When trigonal GaGeAsSe (space group #156) is calculated with r²SCAN+rVV10, the phonon cut-off frequency ν_max is 318 1/cm, the highest longitudinal-optic mode frequency at the Brillouin zone centre is 318 1/cm, the mean vibrational frequency is 171 1/cm, the Θ_D from the first moment of the phonon DOS is 329 K, the largest frequency gap in the phonon band structure is 36 1/cm and the zero-point vibrational energy is 31.9 meV per atom.